## La<sub>2</sub>GeBr<sub>2</sub> [R-3m]
rev-vdW-DF2 results
cell volume V (hexagonal axes): 497.8 Å³
number of atoms in the cell: 15

## ordered In<sub>0.5</sub>Ga<sub>1.5</sub>S<sub>3</sub> [P1]
HSE06 results
cell volume V: 230.8 Å³
number of atoms in the cell: 10
volume per atom: 23.08 Å³

## Sr<sub>3</sub>Cu<sub>3</sub>(PO<sub>4</sub>)<sub>4</sub> [P2<sub>1</sub>/c]
r2SCAN+U results
volume of the unit cell (Z = 2): 686.9 Å³
volume per atom: 13.21 Å³

## ordered PbIn<sub>0.5</sub>Ga<sub>1.5</sub>O<sub>4</sub> [R-3m]
MACE-MPA-0+D3(BJ) (machine-learned potential) results
unit-cell volume (hexagonal axes, 42 atoms): 562.7 Å³
volume per atom: 13.40 Å³